Simulation summary

[r²SCAN+U] Ag1 Mn3 O8 (space group C2/m): μ_Ag = -0.33 μ_B